r2SCAN run on Ba3Sc2O5S (space group P4/mmm, #123), at 600 K finished: median speed of the phonons responsible for heat conduction along the hardest heat-flow direction = 2.0 km/s, median lifetime of the phonons responsible for heat conduction along the hardest heat-flow direction = 4.0 ps
r²SCAN+rVV10 with HSE06 band edges run on Sc2O2S(0001)/Ge(111) heterointerface finished: ΔE_v (Sc2O2S relative to Ge) = -2.17 eV, ΔE_c (Sc2O2S relative to Ge) = 0.398 eV
r²SCAN+rVV10 shifted to the HSE06 gap run on BiIn2GaSe6 (space group C2/c, #15) finished: static refractive index n(0) = 2.89, ε_∞ = 8.37, 589 nm refractive index = 3.44, double refraction at long wavelengths = 0.112, double refraction for 589 nm light = 0.329, direct absorption edge (α = 1 μm⁻¹) = 2.18 eV
MACE-MPA-0 (machine-learned potential) run on In4B2N3As3 (space group P3m1) (remark: doubtful: it relaxed to a cell whose proportions differ from the given one's by over 8%) finished: volume per atom = 18.6 Å^3/atom